Simulation summary

When Sc6WO12 in R-3 is calculated with r2SCAN shifted to the HSE06 gap, the threshold energy for direct absorption of 1 per micrometer is 4.84 eV, the computed absorption onset energy minus bandgap is 0.15 eV, the threshold energy for direct absorption of 10 per micrometer is 5.00 eV, the direct optical absorption coefficient α at λ = 589 nm is 0.00 per μm and the maximum theoretical PV efficiency for a 0.5-micrometer-thick absorber (direct absorption only) is 0.0 %.